Simulation summary

* triclinic AuSe6Br2 [P-1]: r²SCAN+rVV10 total magnetic moment 0.00 μB/formula unit
* cubic Sr2FeH6 [Fm-3m]: PBE total magnetic moment 0.00 μB/formula unit
* cubic NaMgP [P-43m]: HSEsol total magnetic moment 0.00 μB/formula unit
* YGeTe [P4/nmm]: PBE total magnetic moment 0.00 μB/formula unit
* hexagonal CsCaSb [P6_3/mmc]: r²SCAN+rVV10 total magnetic moment 0.00 μB/formula unit
* orthorhombic Li4CdN2 [Immm]: r2SCAN total magnetic moment 0.00 μB/formula unit
* RbBa2OsO5 [Immm]: r2SCAN total magnetic moment 0.00 μB/formula unit
* tetragonal BaCa4Pt2In [I4/mcm]: r2SCAN total magnetic moment 0.00 μB/formula unit
* orthorhombic HfIrGe [Pnma]: r2SCAN total magnetic moment 0.00 μB/formula unit
* Rh2InGe [P21/c]: r²SCAN+rVV10 total magnetic moment 0.00 μB/formula unit
* monoclinic Y2MgNiO6 [P2_1/c]: r²SCAN+U total magnetic moment 0.00 μB/formula unit
* monoclinic LiCuO2 [C2/m]: r²SCAN+U total magnetic moment 0.00 μB/formula unit
* rhombohedral NiIr3 [R-3m]: r2SCAN total magnetic moment 0.75 μB/formula unit
* BaCo2O4 [C2]: r²SCAN+U total magnetic moment 0.00 μB/formula unit
* hexagonal AgO [P6_222]: r2SCAN total magnetic moment 0.00 μB/formula unit
* Co3PtPd8Ni4 [R3m]: r2SCAN (remark: another spin order may be lower) total magnetic moment 11.32 μB/formula unit
* VGaO3 [R32]: PBEsol (remark: another spin order may be lower) total magnetic moment 2.0 μB/formula unit
* Y2CoSe [Cmcm]: r2SCAN total magnetic moment 0.00 μB/formula unit
* hexagonal CoCuPt [P6_3/mmc]: PBEsol (remark: another spin order may be lower) total magnetic moment 2.12 μB/formula unit
* tetragonal CuPI5 [P-42m]: r²SCAN+rVV10 total magnetic moment 0.00 μB/formula unit
* monoclinic KTi2Cl6 [C2/m]: r²SCAN+U+rVV10 total magnetic moment 3.00 μB/formula unit
* YNbN2 [P63/mmc]: r2SCAN total magnetic moment 0.00 μB/formula unit
* monoclinic La5Ru [C2/m]: r2SCAN total magnetic moment 0.00 μB/formula unit
* orthorhombic Cs2Cd3S4 [Ibam]: r2SCAN total magnetic moment 0.00 μB/formula unit
* Ag2InGaTe4 [I-4]: r2SCAN total magnetic moment 0.00 μB/formula unit
* tetragonal TiO(SO4) [P4/n]: r²SCAN+D4 total magnetic moment 0.00 μB/formula unit
* Ni2MnIn [Fm-3m]: r2SCAN total magnetic moment 4.8 μB/formula unit
* Y2PtAu4In [R3m]: r2SCAN total magnetic moment 0.00 μB/formula unit
* rhombohedral CsCu3O2 [R-3m]: r²SCAN+U+rVV10 total magnetic moment 0.00 μB/formula unit
* cubic Mn3Ir [Pm-3m]: r²SCAN+SOC (remark: doubtful: the cells may be in different spin or electronic states, so their differences needn't come from the stated change) total magnetic moment 3.91 μB/formula unit
* cubic YKrCl3 [Pm-3m]: r²SCAN+rVV10 total magnetic moment 0.00 μB/formula unit
* rock-salt RbH [Fm-3m]: r2SCAN total magnetic moment 0.00 μB/formula unit